Simulation summary

Crystal & Symmetry & Method & Result \\
\hline
TiRh2Sn & Immm & HSE06 hybrid DFT & conventional cell volume 122.6 Å³; number of formula units Z 2 \\
tetragonal Mg2NaCsAs2 & P4mm & r2SCAN meta-GGA & unit cell volume 175.0 Å³; number of formula units Z 1 \\
hexagonal PdIrMn6 & P-6m2 & PET-OMAD-S (machine-learned potential) & unit cell volume 90.59 Å³; number of atoms in the cell 8 \\
trigonal InGa2Sb2 & P-3m1 & OFR2 & unit cell volume 132.5 Å³; number of atoms in the cell 5 \\
rhombohedral W2VB6 & R-3m & r²SCAN+rVV10 & unit cell volume (hexagonal axes, 54 atoms) 474.1 Å³; volume per atom 8.780 Å³ \\
WCu & P4/nmm & DFT (PBE) & unit-cell volume 57.47 Å³; number of atoms in the cell 4 \\
tetragonal Mn5KGe3 & I4/mmm & r2SCAN meta-GGA & unit cell volume (36 atoms) 657.7 Å³ \\
monoclinic In2YLiNa2S6 & C2/m & r2SCAN meta-GGA & volume of the conventional unit cell 502.3 Å³; number of formula units Z 2; volume per atom 20.93 Å³ \\
Ti6PtSn2 & P-62m & DFT (PBEsol) & unit cell volume (9 atoms) 158.9 Å³ \\
rhombohedral CdMg3GeO6 & R3m & PET-OMat-S (machine-learned potential) & volume of the conventional unit cell (hexagonal axes, 33 atoms) 423.1 Å³ \\
monoclinic ordered Ge0.75Si0.25 & Cm & vdW-DF-C09 & volume of the conventional unit cell 182.6 Å³; number of atoms in the cell 8 \\
triclinic AuBr3 & P-1 & vdW-DF3-opt1 & unit cell volume 235.9 Å³; number of atoms in the cell 8 \\
orthorhombic Al10Os2Yb & Cmcm & r2SCAN meta-GGA & unit cell volume 838.2 Å³; number of atoms in the cell 52 \\
tetragonal SrBa3Br4I4 & I4mm & DFT (PBEsol) & cell volume V 861.6 Å³; number of formula units Z 2 \\
tetragonal ZrPbO4 & I41/a & r2SCAN meta-GGA & unit cell volume (24 atoms) 292.1 Å³ \\
HfSnO4 & P2/c & DFT (PBEsol) & unit cell volume (Z = 2) 144.4 Å³ \\
triclinic In6HgTe4 & P-1 & r²SCAN+rVV10 & unit cell volume 334.7 Å³; number of formula units Z 1 \\
trigonal RhSrO6Br & P312 & HSE06 hybrid DFT & unit cell volume 118.4 Å³; number of formula units Z 1 \\
ScInN2 & Cmmm & r2SCAN meta-GGA & cell volume (24 atoms) 290.6 Å³; volume per atom 12.11 Å³ \\
monoclinic Ge2MoS7 & P2 & r²SCAN+rVV10 & unit-cell volume (60 atoms) 1398 Å³; volume per atom 23.30 Å³ \\
rhombohedral HgBa2O3 & R-3m & MACE-MPA-0 (machine-learned potential) & unit cell volume (hexagonal axes, 18 atoms) 421.6 Å³ \\
orthorhombic ZrO2 & Pca21 & DFT (PBE) & cell volume V (Z = 4) 139.2 Å³; volume per atom 11.60 Å³ \\
CdGe2Se & Pmn21 & HSE06 hybrid DFT & volume of the unit cell 207.0 Å³; number of atoms in the cell 8 \\
orthorhombic SnTi5 & Cmmm & r²SCAN+SOC & volume of the conventional unit cell 213.5 Å³; number of atoms in the cell 12 \\
rhombohedral CdMo2C & R3m & GAM & unit cell volume (hexagonal axes) 173.7 Å³; number of formula units Z 3 \\
Ba3Te4O11 & P-1 & r2SCAN meta-GGA & cell volume (Z = 2) 673.6 Å³ \\
Ti2GaC & R3m & PET-MAD-S 1.6 (machine-learned potential) & volume of the unit cell (hexagonal axes, Z = 3) 163.7 Å³ \\
tetragonal AgMgCa4Si2 & I4/mcm & r2SCAN meta-GGA & unit cell volume (Z = 4) 778.6 Å³ \\
rhombohedral ordered In0.5Ga0.5As0.5Sb0.5 & R3m & MACE-MPA-0 (machine-learned potential) & cell volume (hexagonal axes, 12 atoms) 362.2 Å³ \\
rhombohedral MoB2 & - & r2SCAN meta-GGA & cell volume (hexagonal axes) 164.2 Å³; number of formula units Z 6; volume per atom 9.120 Å³ \\
rhombohedral Al2MgS4 & R-3m & SevenNet-0+D3(BJ) (machine-learned potential) & unit cell volume (hexagonal axes, Z = 3) 426.2 Å³ \\
orthorhombic Pt3AlTa & Cmcm & DFT-LDA & unit cell volume (Z = 4) 304.4 Å³ \\